Computed values

r2SCAN+U gives a random solid solution of GdₓCa₁₋ₓTiO₃ (x = 0.375) (space group Pnma) a mean nearest neighbour distances (Gd–O) of 2.46 Å and a mean nearest neighbour distances (Ca–O) of 2.51 Å. DFT (r2SCAN) predicts that a random alloy of Y1.5Gd0.5O3 (space group Ia-3) has a mean nearest neighbour distances (Y–O) of 2.29 Å and a mean nearest neighbour distances (Gd–O) of 2.32 Å.